Computed values

* tetragonal lead titanate (P4mm): PBEsol cell volume V 62.93 Å³, number of formula units Z 1
* Ca2SrLi2 (I4/mmm): r2SCAN cell volume V 373.7 Å³, number of formula units Z 2
* NbVO4 (Cmmm): PET-OMat-S (machine-learned potential) cell volume V 139.5 Å³, number of formula units Z 2
* Pd13Se2 (P-1): r2SCAN cell volume V (Z = 1) 231.8 Å³
* TlYS2 (R-3m): r2SCAN cell volume V (hexagonal axes) 314.8 Å³, number of atoms in the cell 12
* PtSn4-type Sn4Ir: mBEEF cell volume V 453.7 Å³, number of atoms in the cell 20, volume per atom 22.68 Å³
* lanthanum copper oxytelluride (P4/nmm): HSE06 cell volume V (Z = 2) 164.3 Å³, volume per atom 20.54 Å³
* nickel oxide (R-3m): MACE-MPA-0 (machine-learned potential) cell volume V (hexagonal axes, 6 atoms) 57.54 Å³
* ordered InAs0.5Sb0.5 (C222): PBEsol cell volume V (8 atoms) 196.0 Å³
* TaO (Pm-3m): MACE-MPA-0 (machine-learned potential) cell volume V 76.74 Å³, number of atoms in the cell 6
* CdPb4S5 (I4/m): r2SCAN cell volume V 509.5 Å³, number of atoms in the cell 20
* Co6TiSi5Ge (P-6m2): PBEsol cell volume V (13 atoms) 150.4 Å³
* Cu2GaAlO10As2 (P21): r2SCAN+U cell volume V (32 atoms) 422.1 Å³, volume per atom 13.19 Å³
* GaRa2HP4O14 (P-1): r2SCAN cell volume V 290.2 Å³, number of formula units Z 1
* UBa2LiTe5 (Cmc21): r2SCAN+rVV10 cell volume V (36 atoms) 1270 Å³
* Cu3CaSiGe3O12 (R-3): HSE06 cell volume V (hexagonal axes) 546.3 Å³, number of formula units Z 3
* MnP-type nickel monosilicide: PBEsol cell volume V 94.45 Å³, number of formula units Z 4
* MoSr3S6 (C2/m): r2SCAN cell volume V (Z = 2) 513.0 Å³, volume per atom 25.65 Å³
* HfNb3O8 (Pmmm): r2SCAN cell volume V 143.9 Å³, number of formula units Z 1
* full-Heusler FeCo2Ge: SevenNet-l3i5 (machine-learned potential) cell volume V (Z = 4) 188.6 Å³
* manganese aluminum boride MAB phase: r2SCAN cell volume V (Z = 2) 89.09 Å³
* GaZnMoTa2 (Cmmm): r2SCAN+rVV10 cell volume V (20 atoms) 314.0 Å³
* CoLiKH5 (Amm2): r2SCAN cell volume V (16 atoms) 174.1 Å³
* TlI-type silver chloride: rev-vdW-DF2 cell volume V 161.4 Å³, number of formula units Z 4